DFT results

compound, symmetry, case, method, remark, result
tetragonal BiOCl, P4/nmm, oxygen self-interstitial, r2SCAN+rVV10 with HSE06 band edges, -, ZPL position for hole capture by a center of charge -2 2.34 eV; lattice relaxation energy for hole capture by the -2 charge state 1.22 eV; PL peak position for radiative hole capture by the -2 charge state 1.12 eV; free-to-bound emission linewidth at 300 K (hole capture in charge state -2) 0.63 eV
Cd3(AsO4)2, P2_1/c, "nitrogen on the oxygen site, 4e Wyckoff site, (x, y, z) = (0.08, 0.57, 0.67)", r2SCAN with HSE06 band edges, further charges may be stable, ZPL position for hole capture by a center of charge -1 2.09 eV
LiScO2, I4_1/amd, oxygen self-interstitial, r2SCAN with HSE06 band edges, -, ZPL position for hole capture by a center of charge -2 3.20 eV; lattice relaxation energy for hole capture by the -2 charge state 1.75 eV; PL peak position for radiative hole capture by the -2 charge state 1.45 eV; free-to-bound emission linewidth at 300 K (hole capture in charge state -2) 0.82 eV
GeAsSe, Pnna, chlorine on the selenium site, r2SCAN+rVV10 with HSE06 band edges, -, ZPL position for hole capture by a center of charge 0 1.43 eV; lattice relaxation energy for hole capture by the 0 charge state 0.55 eV; mean phonon energy of the q → q + 1 hole-capture transition with q = 0 16 meV; lower-bound Huang-Rhys factor for capture of a hole by the defect with charge 0 35.2; classical nonradiative hole-trapping barrier (defect charge 0 before capture) 0.35 eV; PL peak position for radiative hole capture by the 0 charge state 0.88 eV
YWN3, C2/c, hydrogen at an interstitial site, r2SCAN with HSE06 band edges, -, ZPL position for hole capture by a center of charge 0 2.67 eV; lattice relaxation energy for hole capture by the 0 charge state 0.37 eV; mean phonon energy of the q → q + 1 hole-capture transition with q = 0 86 meV; lower-bound Huang-Rhys factor for capture of a hole by the defect with charge 0 4.3; classical nonradiative hole-trapping barrier (defect charge 0 before capture) 3.59 eV; PL peak position for radiative hole capture by the 0 charge state 2.30 eV
CuZn3InS5, P1, "Zn vacancy, site 1a at 0.99 0.4 0.79", r2SCAN with HSE06 band edges, further charges may be stable, ZPL energy for electron capture by the -1 charge state 1.39 eV; reorganization energy for electron capture by the q = -1 defect 0.17 eV; mean phonon energy ħω for electron capture at q = -1 29 meV; Huang–Rhys factor (lower bound) for electron capture in the -1 charge state 5.8; classical barrier height E_b for radiationless electron capture at defect charge -1 2.26 eV; luminescence band maximum for radiative capture of an electron by the defect with charge -1 1.23 eV
Ba3HfF10, Cmcm, "samarium on the barium site, direct coordinates 0 0.11 0.25, Wyckoff symbol 4c", r2SCAN with HSE06 band edges, further charges may be stable, ZPL position for hole capture by a center of charge 0 7.93 eV; lattice relaxation energy for hole capture by the 0 charge state 1.55 eV; mean phonon energy of the q → q + 1 hole-capture transition with q = 0 42 meV; lower-bound Huang-Rhys factor for capture of a hole by the defect with charge 0 37.0; classical nonradiative hole-trapping barrier (defect charge 0 before capture) 6.53 eV; PL peak position for radiative hole capture by the 0 charge state 6.37 eV
MgCN2, R-3m, magnesium self-interstitial, r2SCAN with HSE06 band edges, -, ZPL energy for electron capture by the +2 charge state 2.93 eV; reorganization energy for electron capture by the q = +2 defect 2.12 eV; mean phonon energy ħω for electron capture at q = +2 24 meV; Huang–Rhys factor (lower bound) for electron capture in the +2 charge state 89.9; classical barrier height E_b for radiationless electron capture at defect charge +2 0.08 eV; luminescence band maximum for radiative capture of an electron by the defect with charge +2 0.81 eV
RbAuBr4, P2_1/c, bromine self-interstitial, r2SCAN+rVV10 with HSE06 band edges, -, ZPL position for hole capture by a center of charge -1 1.76 eV; lattice relaxation energy for hole capture by the -1 charge state 0.70 eV; mean phonon energy of the q → q + 1 hole-capture transition with q = -1 8 meV; lower-bound Huang-Rhys factor for capture of a hole by the defect with charge -1 92.8; classical nonradiative hole-trapping barrier (defect charge -1 before capture) 0.41 eV; PL peak position for radiative hole capture by the -1 charge state 1.07 eV
Ba6SnNb4O18, R-3m, "tin-on-niobium antisite defect, direct coordinates 0 0 0.28, Wyckoff symbol 6c", r2SCAN with HSE06 band edges, -, ZPL energy for electron capture by the 0 charge state 3.97 eV; reorganization energy for electron capture by the q = 0 defect 1.20 eV; mean phonon energy ħω for electron capture at q = 0 50 meV; Huang–Rhys factor (lower bound) for electron capture in the 0 charge state 23.8; classical barrier height E_b for radiationless electron capture at defect charge 0 1.59 eV; luminescence band maximum for radiative capture of an electron by the defect with charge 0 2.77 eV
C12H16CaK2N12O16, C2/m, barium on the potassium site, r2SCAN+rVV10 with HSE06 band edges, further charges may be stable, ZPL position for hole capture by a center of charge 0 4.73 eV; lattice relaxation energy for hole capture by the 0 charge state 1.62 eV; mean phonon energy of the q → q + 1 hole-capture transition with q = 0 141 meV; lower-bound Huang-Rhys factor for capture of a hole by the defect with charge 0 11.5; classical nonradiative hole-trapping barrier (defect charge 0 before capture) 1.49 eV; PL peak position for radiative hole capture by the 0 charge state 3.11 eV
HfSnS3, Pnma, tin-on-hafnium antisite defect, r2SCAN+rVV10 with HSE06 band edges, -, ZPL position for hole capture by a center of charge -1 1.31 eV; lattice relaxation energy for hole capture by the -1 charge state 0.43 eV; mean phonon energy of the q → q + 1 hole-capture transition with q = -1 28 meV; lower-bound Huang-Rhys factor for capture of a hole by the defect with charge -1 15.4; classical nonradiative hole-trapping barrier (defect charge -1 before capture) 0.46 eV; PL peak position for radiative hole capture by the -1 charge state 0.88 eV
HgBeSe2, I-42d, Se on Hg's site, r2SCAN with HSE06 band edges, further charges may be stable, ZPL energy for electron capture by the +1 charge state 1.39 eV; reorganization energy for electron capture by the q = +1 defect 0.47 eV; mean phonon energy ħω for electron capture at q = +1 27 meV; Huang–Rhys factor (lower bound) for electron capture in the +1 charge state 17.1; classical barrier height E_b for radiationless electron capture at defect charge +1 0.45 eV; luminescence band maximum for radiative capture of an electron by the defect with charge +1 0.92 eV
Pb2ZrTiO6, P4mm, lead-on-zirconium antisite defect, r2SCAN with HSE06 band edges, -, ZPL position for hole capture by a center of charge -2 1.77 eV; lattice relaxation energy for hole capture by the -2 charge state 0.89 eV; mean phonon energy of the q → q + 1 hole-capture transition with q = -2 61 meV; lower-bound Huang-Rhys factor for capture of a hole by the defect with charge -2 14.6; classical nonradiative hole-trapping barrier (defect charge -2 before capture) 0.22 eV; PL peak position for radiative hole capture by the -2 charge state 0.89 eV
K3NaTh2O6, C2/c, "vacant oxygen site, Wyck. 8f, x/a = 0.15, y/b = 0.27, z/c = 0.65", r2SCAN with HSE06 band edges, further charges may be stable, ZPL energy for electron capture by the +2 charge state 2.85 eV; reorganization energy for electron capture by the q = +2 defect 0.78 eV; mean phonon energy ħω for electron capture at q = +2 51 meV; Huang–Rhys factor (lower bound) for electron capture in the +2 charge state 15.5; classical barrier height E_b for radiationless electron capture at defect charge +2 1.37 eV; luminescence band maximum for radiative capture of an electron by the defect with charge +2 2.07 eV
geikielite (MgTiO3), R-3, Li on Mg's site, r2SCAN with HSE06 band edges, -, ZPL energy for electron capture by the 0 charge state 4.33 eV; reorganization energy for electron capture by the q = 0 defect 1.23 eV; mean phonon energy ħω for electron capture at q = 0 63 meV; Huang–Rhys factor (lower bound) for electron capture in the 0 charge state 19.5; classical barrier height E_b for radiationless electron capture at defect charge 0 1.97 eV; luminescence band maximum for radiative capture of an electron by the defect with charge 0 3.11 eV
BiInS3, Pnma, "N on S's site, site 4c at 0.31 0.25 0.71", r2SCAN+rVV10 with HSE06 band edges, -, ZPL energy for electron capture by the 0 charge state 1.39 eV; reorganization energy for electron capture by the q = 0 defect 0.60 eV; mean phonon energy ħω for electron capture at q = 0 22 meV; Huang–Rhys factor (lower bound) for electron capture in the 0 charge state 26.6; classical barrier height E_b for radiationless electron capture at defect charge 0 0.26 eV; luminescence band maximum for radiative capture of an electron by the defect with charge 0 0.79 eV
La2Si2O7, C2/m, aluminum on the silicon site, r2SCAN with HSE06 band edges, -, ZPL energy for electron capture by the 0 charge state 5.20 eV; reorganization energy for electron capture by the q = 0 defect 1.14 eV; mean phonon energy ħω for electron capture at q = 0 56 meV; Huang–Rhys factor (lower bound) for electron capture in the 0 charge state 20.5; classical barrier height E_b for radiationless electron capture at defect charge 0 3.59 eV; luminescence band maximum for radiative capture of an electron by the defect with charge 0 4.05 eV
beta-Ga2Se3, Cc, "cerium on the gallium site, 4a position with (x, y, z) = (0.03, 0.25, 0.5)", r2SCAN with HSE06 band edges, -, ZPL energy for electron capture by the +1 charge state 1.62 eV; reorganization energy for electron capture by the q = +1 defect 0.29 eV; mean phonon energy ħω for electron capture at q = +1 20 meV; Huang–Rhys factor (lower bound) for electron capture in the +1 charge state 14.1; classical barrier height E_b for radiationless electron capture at defect charge +1 1.53 eV; luminescence band maximum for radiative capture of an electron by the defect with charge +1 1.33 eV
Ti(SeO3)2, P2_1/c, gallium on the titanium site, r2SCAN with HSE06 band edges, -, ZPL energy for electron capture by the 0 charge state 3.13 eV; reorganization energy for electron capture by the q = 0 defect 1.35 eV; mean phonon energy ħω for electron capture at q = 0 55 meV; Huang–Rhys factor (lower bound) for electron capture in the 0 charge state 24.8; classical barrier height E_b for radiationless electron capture at defect charge 0 0.59 eV; luminescence band maximum for radiative capture of an electron by the defect with charge 0 1.78 eV
Zr3GeO8, I-42m, "Ni on Zr's site, site 4d at 0 0.5 0.25", HSE06, further charges may be stable, ZPL energy for electron capture by the -1 charge state 3.96 eV; reorganization energy for electron capture by the q = -1 defect 1.18 eV; mean phonon energy ħω for electron capture at q = -1 69 meV; Huang–Rhys factor (lower bound) for electron capture in the -1 charge state 17.0; classical barrier height E_b for radiationless electron capture at defect charge -1 1.64 eV; luminescence band maximum for radiative capture of an electron by the defect with charge -1 2.78 eV
defect spinel Zn2Ti3O8, -, "vacant oxygen site, 24e Wyckoff site, (x, y, z) = (0.11, 0.14, 0.39)", r2SCAN with HSE06 band edges, further charges may be stable, ZPL position for hole capture by a center of charge 0 3.30 eV; lattice relaxation energy for hole capture by the 0 charge state 1.18 eV; mean phonon energy of the q → q + 1 hole-capture transition with q = 0 48 meV; lower-bound Huang-Rhys factor for capture of a hole by the defect with charge 0 24.4; classical nonradiative hole-trapping barrier (defect charge 0 before capture) 0.96 eV; PL peak position for radiative hole capture by the 0 charge state 2.12 eV
stannite Cu2ZnGeS4, I-42m, Sb on Ge's site, r2SCAN with HSE06 band edges, -, ZPL energy for electron capture by the +1 charge state 0.90 eV; reorganization energy for electron capture by the q = +1 defect 0.31 eV; mean phonon energy ħω for electron capture at q = +1 39 meV; Huang–Rhys factor (lower bound) for electron capture in the +1 charge state 7.8; classical barrier height E_b for radiationless electron capture at defect charge +1 0.28 eV; luminescence band maximum for radiative capture of an electron by the defect with charge +1 0.59 eV
La3BO3N2, Pnma, "C on N's site, site 4c at 0.24 0.25 0.3", r2SCAN with HSE06 band edges, -, ZPL position for hole capture by a center of charge -1 1.56 eV; lattice relaxation energy for hole capture by the -1 charge state 0.65 eV; mean phonon energy of the q → q + 1 hole-capture transition with q = -1 60 meV; lower-bound Huang-Rhys factor for capture of a hole by the defect with charge -1 10.9; classical nonradiative hole-trapping barrier (defect charge -1 before capture) 0.31 eV; PL peak position for radiative hole capture by the -1 charge state 0.90 eV